Q: What does r2SCAN give for rhombohedral V3Al2C2N3 (R3m)?
A: The conventional cell volume (hexagonal axes) is 260.6 Å³ and the number of atoms in the cell is 30.

Q: What does MACE-MPA-0+D3(BJ) (machine-learned potential) give for tetragonal Ga3Al2Sb5 (I-4m2)?
A: The conventional cell volume is 575.3 Å³ and the number of formula units Z is 2.

Task: estimate the PET-OMat-S (machine-learned potential) result for tetragonal SrCaCu2Cl8 (I422).
Answer: conventional cell volume 585.7 Å³ and number of atoms in the cell 24

Q: What does r2SCAN give for CuGePSe (R3m)?
A: The conventional cell volume (hexagonal axes) is 244.1 Å³, the number of atoms in the cell is 12 and the volume per atom is 20.34 Å³.

Q: What does LDA give for Ta3W2Ru5 (P4/mmm)?
A: The conventional cell volume is 148.8 Å³ and the number of formula units Z is 1.

Q: What does SevenNet-l3i5 (machine-learned potential) give for hexagonal NbZn3 (P-6m2)?
A: The conventional cell volume (Z = 1) is 63.72 Å³ and the volume per atom is 15.93 Å³.

Task: estimate the r2SCAN0+SOC result for tetragonal Mg2PbGeSb4 (I-4).
Answer: conventional cell volume 529.8 Å³ and number of formula units Z 2

Task: estimate the PBEsol result for trigonal Cu2ScAlO4 (P-3m1).
Answer: conventional cell volume 90.21 Å³ and number of formula units Z 1

Task: estimate the r2SCAN result for rhombohedral MgTi2O4 (R3m).
Answer: conventional cell volume (hexagonal axes, Z = 6) 457.4 Å³

Q: What does r2SCAN give for cubic Zr12TiSn3O32 (I-43m)?
A: The conventional cell volume (Z = 2) is 1071 Å³.

Task: estimate the r2SCAN result for tetragonal Mn3Pd (P-4m2).
Answer: conventional cell volume 59.16 Å³, number of atoms in the cell 4 and volume per atom 14.79 Å³

Task: estimate the r2SCAN+rVV10 result for monoclinic BiCmBr6 (C2).
Answer: conventional cell volume (16 atoms) 570.6 Å³

Q: What does r2SCAN give for monoclinic Ca2In2I3Cl3 (Cm)?
A: The conventional cell volume is 694.7 Å³ and the number of formula units Z is 2.

Q: What does r2SCAN give for rhombohedral Y2Pt3Al (R-3m)?
A: The conventional cell volume (hexagonal axes, Z = 3) is 332.6 Å³.

Task: estimate the r2SCAN+rVV10 result for monoclinic Cs2ZnGeTe4 (C2/c).
Answer: conventional cell volume (64 atoms) 2497 Å³

Q: What does r2SCAN give for CaFe2O4-type BaHo2O4?
A: The conventional cell volume (Z = 4) is 429.0 Å³ and the volume per atom is 15.32 Å³.

Task: estimate the PBE result for InAlP2 (P-4m2).
Answer: conventional cell volume 93.61 Å³ and number of atoms in the cell 4

Q: What does r2SCAN give for orthorhombic Ba2In5Sn3 (Ibam)?
A: The conventional cell volume is 1258 Å³ and the number of formula units Z is 4.

Task: estimate the PBEsol result for orthorhombic BaAgSO (Pmmm).
Answer: conventional cell volume 85.29 Å³ and number of formula units Z 1

Q: What does PET-OMat-S (machine-learned potential) give for layered perovskite Sr2MoO4 (I4/mmm)?
A: The conventional cell volume (Z = 2) is 208.9 Å³.

Q: What does r2SCAN give for elpasolite K2LiScF6?
A: The conventional cell volume is 534.4 Å³ and the number of formula units Z is 4.

Task: estimate the PET-OMAD-S+D3(BJ) (machine-learned potential) result for trigonal HfW2S8 (P-3m1).
Answer: conventional cell volume (Z = 1) 255.3 Å³ and volume per atom 23.21 Å³

Task: estimate the BEEF-vdW result for orthorhombic Ti2Ru5Ir (Amm2).
Answer: conventional cell volume (Z = 2) 231.0 Å³ and volume per atom 14.44 Å³

Q: What does vdW-DF-cx give for orthorhombic V2CN (Amm2)?
A: The conventional cell volume (Z = 6) is 225.5 Å³.